Computed values

Heusler HoPd2Sn was studied in r2SCAN, where its distance between the nearest holmium and palladium atoms equals 2.91 Å and its distance between the nearest palladium and tin atoms equals 2.91 Å.